DFT results

When AuVF6 [P-1] is calculated with r2SCAN+U, the unit-cell volume is 112.6 Å³, the number of formula units Z is 1 and the volume per atom is 14.08 Å³. We ran mBEEF on LuSbSe [I4/mmm] and found that its unit-cell volume is 286.8 Å³, its number of atoms in the cell is 12 and its volume per atom is 23.90 Å³. We ran hybrid DFT (HSE06) on ZnTlAsSe [R3m] and found that its unit-cell volume (hexagonal axes, Z = 3) is 324.3 Å³. When MgHf4Zn [P4/mmm] is calculated with hybrid DFT (HSE06), the unit-cell volume is 128.1 Å³, the number of formula units Z is 1 and the volume per atom is 21.34 Å³. When Mo7Si3 [P42/mmc] is calculated with DFT (r2SCAN), the unit-cell volume is 579.6 Å³, the number of atoms in the cell is 40 and the volume per atom is 14.49 Å³. When BeAl2S4 [Fd-3m] is calculated with DFT (r2SCAN), the unit-cell volume (56 atoms) is 921.2 Å³ and the volume per atom is 16.45 Å³. We ran DFT (PBEsol) on BaCaRuAlO6 [F-43m] (remark: not the ground state) and found that its unit-cell volume is 458.5 Å³ and its number of atoms in the cell is 40. When Sc4Pt2PdLi [R-3m] is calculated with DFT (PBEsol), the unit-cell volume (hexagonal axes, 24 atoms) is 418.6 Å³ and the volume per atom is 17.44 Å³.